1. NiSnSbO6 in C2/c: r2SCAN+U rms displacement at 298 K (Sb, a) 0.058 Å, rms displacement at 298 K (Sb, b) 0.057 Å, rms displacement at 298 K (Sb, c) 0.069 Å, rms displacement at 298 K (O, a) 0.079 Å, rms displacement at 298 K (O, b) 0.075 Å, rms displacement at 298 K (O, c) 0.083 Å
2. LiY6Al5 in Cmmm: r2SCAN unscreened plasma energy of free electrons 2.45 eV, lowest plasmon 13.20 eV, sunlight absorbed by an opaque piece 45 %, daylight through a 10 nm film 19 %, width of hyperbolic range 0.00 eV, mean interband ε2 from 800 to 2500 nm 20
3. Mg3BN3 in P4/mmm, +1% uniaxial strain parallel to [001]: PBEsol lowest optical phonon at the zone centre (negative if imaginary) 152.6 cm⁻¹
4. Y3RuIr2In2Sn in Amm2: r2SCAN elastic constant (C11) 132 GPa, elastic constant (C12) 103 GPa, elastic constant (C13) 102 GPa, elastic constant (C22) 162 GPa, elastic constant (C23) 100 GPa, elastic constant (C33) 163 GPa
5. VZn7 in Fm-3m: optB86b-vdW density of states within about 0.4 eV of the Fermi level 0.450 states/eV per atom
6. RbAgCeBr6 in P-31c: r2SCAN+rVV10 volume 37.2 Å³/atom
7. ZnAl2Te4 in I-4, (101) surface: r2SCAN+rVV10 (remark: may be polar) surface energy 0.52 J/m2
8. MnZnSi in P4/nmm: r2SCAN (remark: not the ground state) density of states within about 0.2 eV of the Fermi level 0.462 states/eV per atom, spin polarisation near the Fermi level -38.38 %, largest spin moment on one atom 2.414 μB
9. Ca2CrN3 (110) surface in P-1, outermost layer Ca, subsurface N, from the bulk band edges: r2SCAN surface ionization energy 1.92 eV
10. Zr2CS MAX phase in P63/mmc, neutral S vacancy, S-rich: r2SCAN unrelaxed formation energy 4.71 eV, change of net moment 0.0 μB
11. BiAlO3 in R3m, electrons: r2SCAN with spin–orbit coupling highest power factor over relaxation time (300 K) 7.6 ×10¹⁰ W/(m K² s), highest power factor over relaxation time (600 K) 21 ×10¹⁰ W/(m K² s), highest power factor over relaxation time (900 K) 37 ×10¹⁰ W/(m K² s)
12. La2Pt4SbAs3 in P-4m2: r2SCAN interband ε2 (0.5 eV) 62, interband ε2 (0.75 eV) 50, interband ε2 (1 eV) 26, interband ε2 (1.25 eV) 17, interband ε2 (1.5 eV) 14, interband ε2 (2 eV) 16
13. Ga2SbAs in I-42d, As on Ga's site, in the growth that favours it most: r2SCAN+rVV10 with HSE06 band edges formation energy with Fermi level at valence band top (charge +2) 1.47 eV, formation energy with Fermi level at valence band top (charge +1) 1.58 eV, formation energy with Fermi level at valence band top (charge 0) 2.05 eV, formation energy with Fermi level at valence band top (charge -1) 3.43 eV, formation energy with Fermi level at valence band top (charge -2) 4.71 eV
14. Nb2O2(SO4)3 in Pna21, N on O's site, site 4a at 0.21 0.47 0.04, in the growth that favours it most: r2SCAN with HSE06 band edges (remark: further charges may be stable) formation energy with Fermi level at valence band top (charge +3) -0.08 eV, formation energy with Fermi level at valence band top (charge +2) 0.17 eV, formation energy with Fermi level at valence band top (charge +1) 2.02 eV, formation energy with Fermi level at valence band top (charge 0) 3.80 eV, formation energy with Fermi level at valence band top (charge -1) 6.13 eV
15. InHf3S6 in R-3m: r2SCAN+rVV10 shear modulus 20 GPa, Young's modulus 50 GPa
16. BeZnGe2As4 in I-4: HSE06 formation energy -0.24 eV/atom
17. ThBrCl in P21/m, substitutional Se impurity at the Br site (Se_Br), 1 of 8 replaced: rVV10 density of states within about 0.4 eV of the Fermi level 0.543 states/eV per atom
18. IrSn4 (10-10) surface in P3121, outermost layer Sn, subsurface Ir and, on the other side, outermost layer Sn, subsurface Sn and IrSn2: r2SCAN mean surface energy 0.84 J/m², mean tensile surface stress averaged over directions 0.7 N/m
19. SrLaNiO4 in Cmcm, substitutional Zr impurity at the La site (Zr_La), 1 of 4 replaced: PBEsol (remark: doubtful: the cell isn't fully relaxed) density of states within about 0.4 eV of the Fermi level 0.225 states/eV per atom, spin polarisation near the Fermi level -10.06 %, net spin moment of the cell 1.541 μB, largest spin moment on one atom 0.698 μB
20. Ti3ZnC in Pm-3m: r2SCAN superconducting temperature at other mu star (0.10) 0.18 K, superconducting temperature at other mu star (0.16) 0.00 K
21. MgBeSn2As4 in I-4, Be-site vacancy (V_Be): r2SCAN+rVV10 with HSE06 band edges zero phonon line (electron capture at charge 0) 0.66 eV, relaxation energy (electron capture at charge 0) 0.83 eV
22. ThNI in P4/nmm, substitutional S impurity at the N site (S_N), at the chemical potential limit most favorable to the defect: r2SCAN+rVV10 with HSE06 band edges (remark: further charges may be stable) formation energy with Fermi level at valence band top (charge +1) -0.94 eV, formation energy with Fermi level at valence band top (charge 0) 2.73 eV
23. BaGeTeO6 in P-6c2, at 300 K: r2SCAN lattice thermal conductivity (a) 12 W/(m K), lattice thermal conductivity (b) 12 W/(m K), lattice thermal conductivity (c) 5.8 W/(m K)
24. BaHo2O4 in Pnma: r2SCAN formation energy -3.64 eV/atom